Simulation summary

Within PET-OMat-S (machine-learned potential), BaAg2Te2 in P-3m1, #164 is found to have a volume of the unit cell (5 atoms) of 159.8 Å³ and a volume per atom of 31.97 Å³.
CsTiTe2 in C2/c was studied in SevenNet-0 (machine-learned potential), where its cell volume V equals 700.1 Å³ and its number of atoms in the cell equals 16.
Within r²SCAN, Co3Si2 in C2/m, #12 is found to have a cell volume of 112.5 Å³ and a number of formula units Z of 2.
Within DFT-LDA, YP in Fm-3m is found to have a cell volume of 171.6 Å³ and a number of formula units Z of 4.
Ruddlesden-Popper Sr2TiO4 was studied in r²SCAN+SOC, where its cell volume V equals 190.3 Å³ and its number of formula units Z equals 2.
Within HSE, KSbO2 in C2/c, #15 is found to have a conventional cell volume (16 atoms) of 312.8 Å³.
Within HISS, YNiAlGa in Cmc21, #36 is found to have a volume of the conventional unit cell (Z = 4) of 276.7 Å³.
Within r²SCAN, Nb3RuN4 in P-3m1, #164 is found to have a unit cell volume (Z = 1) of 84.85 Å³.
TaSbO5 in P4/n was studied in r²SCAN+D3(BJ)-ATM, where its volume of the unit cell (Z = 2) equals 185.0 Å³ and its volume per atom equals 13.22 Å³.
Within OFR2, CrRu3Al2 in Cmmm is found to have a unit-cell volume of 310.7 Å³, a number of atoms in the cell of 24 and a volume per atom of 12.95 Å³.
Within r²SCAN, SiO(SO4) in I212121 is found to have a unit cell volume (28 atoms) of 473.2 Å³.
Within GGA-PBEsol, Ti2CF2 in P-3m1, #164 is found to have a volume of the unit cell of 59.80 Å³ and a number of atoms in the cell of 5.